Simulation summary

At the r²SCAN level, rhombohedral Lu3Mg2VS8 (R-3m, rhombohedral) shows a conduction-band effective mass parallel to the ab plane of 3.9 m₀ and an electron mass parallel to the c-axis of 2.0 m₀.